Calculated properties

Task: estimate the r²SCAN result for the 197Au nuclear gamma resonance (NGR) spectrum of Co2AuTe4 [Fd-3m].
Answer: QS(Au) 0.00 mm/s

Task: estimate the r²SCAN result for the 197Au nuclear gamma resonance (NGR) spectrum of Y3AuN [Pm-3m].
Answer: QS(Au) 0.00 mm/s